DFT results

[DFT-r2SCAN] Ti₂PtAl (space group #71): ε_2 at 3 eV excluding the intraband (Drude) term = 14, ε_2 at 5 eV excluding the intraband (Drude) term = 8.3
[r2SCAN+SOC] eitelite Na₂Mg(CO₃)₂, positive charge carriers (holes) (remark: The holes are so heavy that they may hop rather than move in bands, which the calculation assumes): Seebeck coefficient at room temperature and a carrier concentration of 1e+18 cm⁻³ = 822 μV/K, Seebeck coefficient at room temperature and a carrier concentration of 1e+19 cm⁻³ = 623 μV/K, Seebeck coefficient at room temperature and a carrier concentration of 1e+20 cm⁻³ = 425 μV/K, Seebeck coefficient at room temperature and a carrier concentration of 1e+21 cm⁻³ = 225 μV/K
[DFT-PBEsol] CaFe₂Si₂ (space group #139), ε_[001] = -2%, uniaxial: energy relative to the unstrained structure = 1.751 meV/atom, stress along the uniaxial loading direction (positive for tension) = -1.446 GPa
[DFT-r2SCAN] Sc₅As₂P₂ (space group #64): shear modulus μ = 52.8 GPa, tensile modulus = 133 GPa, Poisson's ratio = 0.26, volumetric mass density = 4.27 g/cm3, bulk modulus −V(∂P/∂V) = 91.0 GPa, A_U = 0.53
[DFT-r2SCAN] (110)-oriented Mn₃Co₄Ga surface (space group #139), outermost layer 4 Co, subsurface Mn₃Ga and, on the other side, outermost layer Mn₃Ga, subsurface 4 Co: surface energy averaged over both terminations = 2.08 J/m^2, mean direction-averaged surface stress (tensile positive) = 1.3 N/m
[DFT-r2SCAN] TiNbFe₂ (space group #123): μ_Ti = -0.84 μB, μ_Nb = -0.55 μB, μ_Fe = 1.83 μB
[DFT-r2SCAN] La2In3 (space group P4/mbm): In–In nearest-neighbor distance = 2.91 Å, minimum lanthanum–indium bond distance d_min = 3.30 Å
[DFT-r2SCAN] BaSr3Ti4O12 (space group P4/mmm), (101) surface, ending in O (out of TiO2) over Sr (out of SrO), O (out of TiO2), Sr (out of SrO), TiO2 and SrO and, on the other side, ending in O (out of SrO) over TiO (out of TiO2), O (out of SrO), TiO (out of TiO2) and BaO: surface energy averaged over both terminations = 1.31 J/m^2, occupied surface-state level above the bulk VBM = 0.97 eV, mean direction-averaged surface stress (tensile positive) = 0.9 N/m
[DFT-r2SCAN] BaY₂O₄ (space group #62), T = 600 K: frequency at which the normalised accumulated lattice thermal conductivity reaches 50% = 62 cm⁻¹, frequency at which the normalised accumulated lattice thermal conductivity reaches 90% = 174 cm⁻¹
[r2SCAN+SOC] Mn₂Rh₆B (space group #225): orbital moment μ_L of Rh for spins parallel to the a axis = -0.007 μB
[DFT-PBEsol] La₃Cu₂ (space group #139): electronic DOS in a window of about ±0.2 eV centered on the Fermi energy = 1.112 states/eV per atom
[DFT-r2SCAN] La₃Pt₈Ge (space group #160): V_zz(Ge) = -5.79 ×10²¹ V/m², η_Q(Ge) = 0.00, Ge quadrupolar coupling constant C_Q (absolute value) = 27.5 MHz, maximum germanium nuclear quadrupole resonance (NQR) frequency = 4.58 MHz
[DFT-HSE06] In₃GaAl₂P₆ (space group #6), neutral P-site vacancy (V_P) (site 6 of 6), 24-atom host supercell: computed largest energy gap near the Fermi level = 0.637 eV, computed energy separation between the highest filled and lowest empty states = 0.000 eV
[r2SCAN+U] MnScO3 (space group P63cm): single-axis rms displacement u_rms (Mn, 0 K) = 0.039 Å, single-axis rms displacement u_rms (Sc, 0 K) = 0.041 Å, single-axis rms displacement u_rms (O, 0 K) = 0.053 Å
[DFT-HSE06] hexagonal ZrO (space group P-62m): E_f = -2.79 eV/atom
[DFT-r2SCAN] Ba₂InO₃F (space group #129): mean on-site interatomic force constant (IFC) for Ba = 101 N/m, mean on-site interatomic force constant (IFC) for In = 301 N/m, mean on-site interatomic force constant (IFC) for O = 137 N/m, mean on-site interatomic force constant (IFC) for F = 32 N/m